First-principles data

Compound  Symmetry  Theory  Result
Lu2GaTe  R-3m  optB88-vdW  unit cell volume (hexagonal axes) 311.2 Å³; number of atoms in the cell 12
TaW3  R-3m  r2SCAN meta-GGA  unit cell volume (hexagonal axes) 195.7 Å³; number of formula units Z 3
monoclinic Ge2NP3  P21  DFT-LDA  unit cell volume (12 atoms) 188.2 Å³
monoclinic C2Hf3N2Zr  Pm  DFT (PBEsol)  volume of the conventional unit cell 95.32 Å³; number of atoms in the cell 8; volume per atom 11.91 Å³
Pd3Pt3GeSi2  P-6  LAK  unit cell volume (Z = 1) 137.7 Å³
tetragonal BrHSr  P4/nmm  rev-vdW-DF2  cell volume (6 atoms) 128.1 Å³; volume per atom 21.35 Å³
full-Heusler Co2MnSn  -  DFT-LDA  cell volume V (16 atoms) 199.3 Å³
orthorhombic KO4SrV  Pnma  r2SCAN meta-GGA  unit cell volume 431.5 Å³; number of formula units Z 4; volume per atom 15.41 Å³